Q: What does PBEsol+DMFT give for Va_{Te}^× (site 1 of 3) in Mo2V2S5Te3 (P3m1, no. 156) (36 atoms per supercell)?
A: The largest lasting magnetic moment of any d shell in the paramagnetic regime is 0.628 Bohr magnetons and the maximum short-time (τ = 0) d-shell moment is 1.910 Bohr magnetons.

Task: estimate the DFT-HSE06 result for NaAgF5 (C2/c, no. 15).
Answer: calculated VBM–CBM gap 0.00 eV

Task: estimate the r2SCAN+U result for FeV2O4 (I41/a).
Answer: rms atomic displacement of iron per Cartesian direction at 0 K 0.045 Å, rms atomic displacement of vanadium per Cartesian direction at 0 K 0.039 Å and rms atomic displacement of oxygen per Cartesian direction at 0 K 0.053 Å

Q: What does r2SCAN+rVV10 give for BaSrNiRh (R3m, no. 160)?
A: The partial DOS of Ba 5d states at E_F per eV and Ba atom is 0.30, the partial DOS of Sr 4d states at E_F per eV and Sr atom is 0.26, the partial DOS of Ni 3d states at E_F per eV and Ni atom is 0.73 and the partial DOS of Rh 4d states at E_F per eV and Rh atom is 0.64.

Task: estimate the DFT-HSE06 result for Y2ZnO4 (Fd-3m, no. 227).
Answer: calculated smallest valence-to-conduction band separation at the same k-point 4.25 eV and calculated E_g^SOC 4.24 eV

Task: estimate the AMSET without the carriers' screening of phonons (r2SCAN's bands fitted to HSE06's, with spin-orbit coupling) result for Li2SiS3 (Cmc2_1, no. 36).
Answer: electron mobility at 600 K (AMSET) 12 cm²/(V s), peak n-type thermoelectric power factor S²σ at 600 K from AMSET 6.7 μW/(cm K²), AMSET thermopower at n = 10¹⁹ cm⁻³ and T = 600 K -414 uV/K, maximum figure of merit zT under electron doping at 600 K using an assumed lattice thermal conductivity 0.34, second-best-axis μ_n at 600 K computed with AMSET 11 cm²/(V s) and 1/τ_POP (electrons, pure crystal, 600 K) 187.9 per ps

Q: What does DFT-r2SCAN give for MgAuAl (Pnma, no. 62)?
A: The real permittivity ε′ at 633 nm is -12 and the ε_2 at 633 nm is 13.

Q: What does r2SCAN+rVV10 give for Mg2RhBi2 (I4_1/amd, no. 141)?
A: The partial DOS of Rh 4d states at E_F per eV and Rh atom is 0.52, the partial DOS of Bi 6s states at E_F per eV and Bi atom is 0.034 and the partial DOS of Bi 6p states at E_F per eV and Bi atom is 0.52.

Task: estimate the r2SCAN+rVV10 result for Cd2P2Se6 (R-3) (at 300 K).
Answer: lattice heat conductivity 1.3 W/m-K, κ_L (isotopically pure) 1.3 W/m-K, lattice thermal conductivity of a polycrystal with 100 nm grains 0.98 W/m-K, lattice thermal diffusivity α_L 0.84 mm²/s, volumetric heat capacity at constant volume 1.54 MJ/(m³ K) and mode-heat-capacity-weighted average anharmonic linewidth as a percentage of frequency 3.3

Task: estimate the G0W0 from r2SCAN result for MoON (Pmmn).
Answer: G0W0 quasiparticle lifetime of electrons 2 eV above the Fermi level 2.1 fs, G₀W₀ IMFP for 2 eV electrons 0.5 nm, G₀W₀ IMFP for 5 eV electrons 0.8 nm, G0W0 quasiparticle lifetime of holes 2 eV below the Fermi level 9.0 fs and hot-hole inelastic mean free path λ_h at 2 eV from one-shot GW 2.1 nm

Q: What does DFT-r2SCAN give for TlSc4S3 (P6_3/mmc, no. 194)?
A: The E_form is -1.69 eV atom⁻¹.

Task: estimate the r2SCAN+rVV10 result for RbLaBeSe3 (Cmcm).
Answer: V/N 29.6 Å^3/atom

Task: estimate the GAM result for Fe substituting for Mn in Mn2Cr3GaS8 (R-3m) (1 in 4).
Answer: net spin magnetic moment per cell 1 Bohr magnetons and maximum local spin moment 4.335 Bohr magnetons

Q: What does SevenNet-l3i5 (machine-learned potential) give for VNiCoGa (F-43m) (remark: without LO-TO splitting)?
A: The maximum zone-center phonon frequency (no LO-TO splitting) is 183 cm^-1.

Q: What does DFT-r2SCAN give for a dilute Cu solute in BaIrP (P213) (remark: it replaces Ir)?
A: The enthalpy of dissolution per solute atom at saturation is 0.13 eV and the volume change is -0.4 Å³ per solute atom.

Task: estimate the r2SCAN+rVV10 result for Rb2Ac2HfS6 (C2/m, no. 12).
Answer: n(Rb 4p) per atom summed over filled states 6.0, mean energy of the filled rubidium 4p states measured from the valence band edge -9.96 eV, n(Ac 6d) per atom summed over filled states 1.7, n(Ac 5f) per atom summed over filled states 0.5, mean energy of the filled actinium 5f states measured from the valence band edge -2.24 eV and n(Hf 5d) per atom summed over filled states 2.5